Calculated properties

## Na₂B₂F₇(BF₄) in C2, monoclinic
PBE results
magnetic moment per atom: 0.0 μB/atom

## LuPdCd in P-62m
PBE results
magnetic moment per atom: 0.0 μB/atom

## BaCaF₄ in Pnma, orthorhombic
r2SCAN results
magnetic moment per atom: 0.0 μB/atom

## Gd₇Ni₂B₄C₇ in I4/mmm, tetragonal
r2SCAN results
magnetic moment per atom: 2.5 μB/atom

## Cs2ZnCl4 in Pnma
r2SCAN results
magnetic moment per atom: 0.0 μB/atom

## K₃La₃Te₂S₄ in P-3m1, trigonal
r2SCAN+rVV10 results
magnetic moment per atom: 0.0 μB/atom

## CsMgSb in P6₃/mmc, hexagonal
r2SCAN results
magnetic moment per atom: 0.0 μB/atom

## dolomite-type CaSn(BO₃)₂
r2SCAN+rVV10 results
magnetic moment per atom: 0.0 μB/atom

## RbSnCl₃ in R3m, rhombohedral
r2SCAN results
magnetic moment per atom: 0.0 μB/atom

## (POCl₃)(Cl₂) in P-1, triclinic
r2SCAN+D4 results
magnetic moment per atom: 0.0 μB/atom

## BaLaAlO₄ in I4mm, tetragonal
r2SCAN results
magnetic moment per atom: 0.0 μB/atom

## YbCoH₃ in Pm-3m, cubic
r2SCAN results
magnetic moment per atom: 0.0 μB/atom